DFT results

GGA-PBEsol gives a neutral F interstitial in AcCoIrO6 (P312, No. 149) (27 atoms/cell) a largest shift of a host atom of 0.695 Å.

r²SCAN predicts that the neutral Ga self-interstitial in Al2GaP2Sb (Cm, No. 8) (54 atoms/cell) has a largest shift of a host atom of 0.162 Å.

GGA-PBEsol predicts that a neutral Sb monovacancy (site 1 of 3) in Au5Sb3 (Pmm2, No. 25) (32 atoms/cell) (remark: doubtful: a reported test of magnetic order or of stability may not show what is said of it) has a largest shift of a host atom of 1.248 Å.

r²SCAN predicts that a neutral B interstitial in Ge3LaTi (P6_3/mmc, No. 194) (30 atoms/cell) has a largest shift of a host atom of 0.260 Å.